First-principles data

Co6 Nb5 Ta2 (R-3m, No. 166) | DFT (r2SCAN) | Co NQCC (absolute value): 16.6 MHz | highest pure quadrupole resonance frequency of cobalt: 3.36 MHz
Fr2 S3 (Cmc2_1, No. 36) | PET-MAD-S 1.6+D3(BJ) (machine-learned potential) | G_Hill: 6.90 GPa | E_VRH: 18.00 GPa | largest normal-mode wavenumber at the simulation cell's Brillouin-zone center: 475.2 1/cm | VRH Poisson's ratio: 0.304 | polycrystalline P-wave velocity: 2.216 km s⁻¹ | vt (polycrystal): 1.176 km s⁻¹
amorphous (Nb2O5)0.364(HfO2)0.394(Y2O3)0.152(ZrO2)0.091 | r2SCAN+rVV10 (remark: a learned potential made the glass) | mass per unit volume: 5.92 g/cm3
Ga1 Ir1 S3 (P2_1/m, No. 11), at 600 kelvin | r2SCAN+rVV10 | single-grain lattice thermal conductivity κl (a axis, 100 nm grain): 3.3 W/mK | κL ∥ b (within one 100 nm grain): 9.7 W/mK | intragrain lattice thermal conductivity along c for a grain size of 100 nm: 0.51 W/mK